HfNbRu2 (P4/mmm) by r²SCAN => magnetic moment 0.1 μB/atom
tetragonal MoSi2(101)/hexagonal PdTe(10-10) by r2SCAN+rVV10 => work of separation 1.85 J/m², shortest distance across 2.35 Å, contact potential 0.17 eV